Calculated properties

compound  space group  case  theory  remark  result
orthorhombic nickel monogermanide  -  -  LAK  -  density of states within about 0.2 eV of the Fermi level 0.297 states/eV per atom
B1 Cu2 Pt4 Sc2  I4/mmm, tetragonal  -  LDA  -  density of states within about 0.2 eV of the Fermi level 0.562 states/eV per atom
In2AlAs3  I4/mmm  -  TM  -  density of states within about 0.2 eV of the Fermi level 0.492 states/eV per atom
Au1 Sb2 Sn1  Cmmm, orthorhombic  (100) surface, 11.8 Å thin film  PBEsol  -  density of states within about 0.2 eV of the Fermi level 0.501 states/eV per atom
Ag1 Pd1 Sb4  P4/mmm, tetragonal  -  TM  -  density of states within about 0.2 eV of the Fermi level 0.399 states/eV per atom
Zr4Al  I4/m  (110) surface, 14.9 Å film  HSE06  -  density of states within about 0.2 eV of the Fermi level 0.999 states/eV per atom
C3 Si5  P-4m2, tetragonal  -  optB88-vdW  doubtful: the k-mesh, or the interpolation on it, may be too coarse  density of states within about 0.2 eV of the Fermi level 0.227 states/eV per atom
Au2 Sn1  Fm-3m, cubic  -  PBEsol  -  density of states within about 0.2 eV of the Fermi level 0.363 states/eV per atom; mean Fermi velocity 11.99 10⁵ m/s; elastic constant C11 95.57 GPa; elastic constant C12 100.2 GPa; elastic constant C44 1.05 GPa
Fe1 Ru3 Sc4  I4/mmm, tetragonal  (100) surface, 8.9 Å thin film  HSE06  -  density of states within about 0.2 eV of the Fermi level 0.435 states/eV per atom; largest spin moment on one atom 3.351 μB
Au1 Hf3 N1  Pm-3m, cubic  ε_biax = +2% in the (110) plane  rVV10  -  density of states within about 0.2 eV of the Fermi level 0.598 states/eV per atom; energy relative to the unstrained cell 11.72 meV/atom; mean in-plane stress, positive in tension 5.218 GPa
MnP-type IrSi  Pnma  +1% biaxial strain in the (001) plane  WC  -  density of states within about 0.2 eV of the Fermi level 0.473 states/eV per atom
W3GeSi5  -  (110) film, about 9 Å thick, with Sn for the outermost Ge  r2SCAN  -  density of states within about 0.2 eV of the Fermi level 0.449 states/eV per atom